Ti9Nb4Al11 (space group Cmmm, #65) was studied in r2SCAN, where its resistivity times mean free path along worst axis equals 28.5 ×10⁻¹⁶ Ω m² and its spin polarisation of current equals 6 %.
Within r²SCAN+rVV10, Ba6Bi2SbAs (space group P21/c, #14) is found to have an energy above hull of 56 meV/atom, a cohesive energy of 3.63 eV/atom, a density of 5.12 g/cm³ and a formation energy with spin-orbit coupling of -1.196 eV/atom.
Cs2Cd2Po2S (space group C2/m, #12) was studied in r²SCAN+rVV10 shifted to the HSE06 gap, where its calculated onset above band gap equals 0.09 eV, its onset of direct absorption at 10 per μm equals 2.43 eV, its direct absorption at 589 nm equals 3.4 per μm and its efficiency of an ideal solar cell 0.5 μm thick by direct absorption equals 23.9 %.
Electrons in BaSrMgP2 (space group Cmc21) was studied in HSE06 + spin-orbit coupling, where its highest power factor over relaxation time (300 K) equals 7.2 ×10¹⁰ W/(m K² s), its highest power factor over relaxation time (600 K) equals 23 ×10¹⁰ W/(m K² s) and its highest power factor over relaxation time (900 K) equals 41 ×10¹⁰ W/(m K² s).
HfAl5 (space group Cmmm, #65) (uniaxial [001] strain of +1%) was studied in vdW-DF-cx, where its volume equals 16.9 Å³ per atom.
YMgNi2Ge2 (space group P-3m1, #164) was studied in r2SCAN, where its reflectance (450 nm) equals 34 %, its reflectance (550 nm) equals 42 %, its reflectance (633 nm) equals 47 % and its reflectance (650 nm) equals 48 %.
A Cu-on-Al antisite in chalcopyrite copper aluminium diselenide (space group I-42d, #122) was studied in HSE06, where its transition level above valence band (0/-1) equals 0.45 eV, its transition level below conduction band (0/-1) equals 1.83 eV, its transition level above valence band (-1/-2) equals 1.15 eV and its transition level below conduction band (-1/-2) equals 1.13 eV.
Within r2SCAN, scheelite zirconium germanate is found to have a mean static permittivity of 17.1, a mean polar phonon of 75 meV and a mean phonon of 52 meV.
CaLaMg (space group I4mm) was studied in WC, where its density of states within about 0.2 eV of the Fermi level equals 1.120 states/eV per atom and its mean Fermi velocity equals 2.459 10⁵ m/s.
C24H22N2O4 (space group P-1, #2) was studied in HSE06+D3(BJ), where its lowest optical phonon at the zone centre (negative if imaginary) equals 22.67 cm⁻¹.
Within mBEEF, MgPtAs (space group F-43m, #216) is found to have a density of states within about 0.4 eV of the Fermi level of 0.415 states/eV per atom.
Within r²SCAN+rVV10, SnMoSe5 (space group Pca21, #29) is found to have a formation energy of -0.43 eV per atom.
The (100) surface of Sr3Sn2O7 (space group Cmcm) (ending in O over Sr, from the bulk band edges) was studied in r2SCAN, where its surface ionization energy equals 4.66 eV.
NaIn2BiI6 (space group R3) was studied in AM05, where its formation energy equals -0.86 eV per atom.
Within HSE06, C12H11NO6 (space group P-1) is found to have a calculated least direct gap of 3.16 eV and a calculated band gap with spin-orbit coupling of 3.16 eV.
Within r²SCAN+U, Ca2HfVO6 (space group C2/m, #12) is found to have an energy above hull of 40 meV/atom, a density of 5.69 g/cm³ and a formation energy with spin-orbit coupling of -3.304 eV/atom.
Co2Si(001) [Pnma] covered by Cu3Sn(100) [Pmmn] was studied in r²SCAN+rVV10, where its work of separation equals 3.05 J/m², its shortest distance across equals 2.38 Å and its contact potential equals -0.0267 eV.
CrMnIr6 (space group P4/mmm) was studied in r2SCAN, where its magnetisation equals 0.39 T and its spin polarisation at Fermi level equals 49 %.
Within HSE06 + spin-orbit coupling, In0.75Al0.25As/In0.5Ga0.5As on In0.75Al0.25As(001) is found to have an electron barrier from the first layer into the second of -0.191 eV, a hole barrier from the first layer into the second of -0.201 eV, a calculated first layer's gap of 0.851 eV and a calculated second layer's gap of 0.459 eV.
Within r²SCAN + spin-orbit coupling, HgZnSeS (space group R3m, #160) (remark: The undoped crystal's own electrons and holes change the coefficient by 10 μV/K or more up to 10¹⁸ per cm³ at 600 K and up to 10¹⁹ at 900 K, and the second set's often at heavier doping and lower temperature too. Those values hang on the gap, and on giving electrons and holes the same relaxation time. r2SCAN usually makes a gap too narrow. HSE06 gives these bands a gap of 1.18 eV) is found to have a undoped Seebeck coefficient with scattering by density of states (600 K) of -483 μV/K and a undoped Seebeck coefficient with scattering by density of states (900 K) of -308 μV/K.
Within r²SCAN+rVV10, C12H15ClO3 (space group P21, #4) is found to have a distance to the next valence band of 0.01 eV.
Within r²SCAN shifted to the HSE06 gap, Er2WO6 (space group P2/c, #13) is found to have a refractive index at 589 nm (along b) of 2.12, a refractive index at 589 nm (at 45° from a) of 2.13 and a refractive index at 589 nm (at 30° from c) of 2.23.
Within r²SCAN+rVV10, Rb4SiTe4 (space group P42/nmc) (at 300 K) is found to have a frequency below which heat is carried in 100 nm grains (50%) of 24 cm-1 and a frequency below which heat is carried in 100 nm grains (90%) of 54 cm-1.
PdAlGe (space group Amm2, #38) was studied in r2SCAN, where its ratio of the second-greatest to the greatest of the three principal plasma energies equals 0.89, its share of sunlight that a flat surface absorbs equals 28 %, its transmittance of daylight through a film 10 nm thick equals 16 %, its plasmonic quality −ε1/ε2 at 633 nm equals 0.60, its reflectance at 633 nm equals 72 % and its contrast of the reflectance between polarisations at 633 nm equals 9 points.
V2(OH)2BrCl (space group P3m1) was studied in r²SCAN+U+rVV10, where its hole mass (in the ab plane) equals 16 m_e.
Within r2SCAN, V2MoRh (space group P4/mmm, #123) is found to have a site moments (V) of 0.41 μB, a site moments (Mo) of -0.23 μB and a site moments (Rh) of 0.17 μB.
Holes in C11H9CuIN3O (space group P-1) was studied in HSE06 + spin-orbit coupling (remark: The holes are so heavy that they may hop rather than move in bands, which the calculation assumes), where its Seebeck coefficient at 600 K (doping 1e+18 per cm³) equals 746 μV/K, its Seebeck coefficient at 600 K (doping 1e+19 per cm³) equals 548 μV/K, its Seebeck coefficient at 600 K (doping 1e+20 per cm³) equals 348 μV/K and its Seebeck coefficient at 600 K (doping 1e+21 per cm³) equals 141 μV/K.
Within r²SCAN+rVV10 with HSE06 band edges, monolayer WSe2 in contact with NbC(100) (remark: this method failed a lab check: a barrier's change between two contacts, against spectra) is found to have an electron barrier of 0.361 eV and a hole barrier of 1.39 eV.
Mg2SeS (space group Pmma) was studied in r2SCAN, where its formation energy equals -1.52 eV per atom.
Within r2SCAN, the (11-1) surface plane of YAg(CO3)2 (space group C2/c, #15) (YCO2 termination above O, from the bulk band edges) is found to have a surface ionization energy of 6.30 eV.
Within r2SCAN, La3BeCrS7 (space group P63) is found to have a bulk modulus of 59 GPa.
Electrons in (NH4)2NaInF6 (space group Fm-3m) was studied in r²SCAN + spin-orbit coupling, where its Seebeck coefficient at 600 K (doping 1e+18 per cm³) equals -508 μV/K, its Seebeck coefficient at 600 K (doping 1e+19 per cm³) equals -312 μV/K and its Seebeck coefficient at 600 K (doping 1e+20 per cm³) equals -135 μV/K.